Calculated properties

Crystal  Symmetry  Theory  Remark  Result
KSn2Br5  I4/mcm  HSEsol  -  magnetic moment 0.00 μB per formula unit
tetragonal CdCu2Rh2Mg3Sb4  P-4m2, tetragonal  r2SCAN+rVV10  -  magnetic moment per formula unit 0.00 μB
tetragonal PdCo2Mn  P4mm, tetragonal  AM05+SOC  another spin order may be lower  magnetic moment per formula unit 7.29 μB
orthorhombic CaBrCl  Pnma, orthorhombic  r2SCAN+rVV10  -  total magnetic moment 0.00 μB/formula unit
ZnCrSi4O10  P4/ncc  HISS  other calculations of this phase find no net moment  magnetic moment per formula unit 4.0 μB
Y2Fe2ZnSi3  Amm2  r²SCAN  -  magnetic moment per formula unit 5.01 μB
orthorhombic PtRuMn2As2  Pmn2_1, orthorhombic  optB88-vdW  another spin order may be lower  net moment per formula unit 6.28 μB
monoclinic AlLaCa3As4  P2_1/c, monoclinic  r²SCAN  -  total magnetic moment per formula unit 0.00 μB
tetragonal FeSb2O4  P4_2/m, tetragonal  r2SCAN+U  -  total magnetic moment per formula unit 0.00 μB
orthorhombic GeS3  Pnma, orthorhombic  r2SCAN+rVV10  -  total magnetic moment 0.00 μB per formula unit
rhombohedral Al9Ga7SiAs15  R3m, rhombohedral  r²SCAN  -  M_tot per f.u. 0.00 μB
orthorhombic IrCaGe2  Cmcm, orthorhombic  r²SCAN  -  total magnetic moment 0.00 μB per formula unit
tetragonal AlPrCaO4  I4mm, tetragonal  r²SCAN  4f moments left out  total spin moment per formula unit 0.00 μB
rhombohedral CuLiO2  R-3m, rhombohedral  HSE06+D3  -  total spin moment 0.00 μB per formula unit
rhombohedral MnHgS2  R3m, rhombohedral  r2SCAN+rVV10  -  magnetic moment per formula unit 0.00 μB
tetragonal MnMgTe2  P-4m2, tetragonal  PBEsol+U+SOC  not the ground state  magnetic moment 5.00 μB per formula unit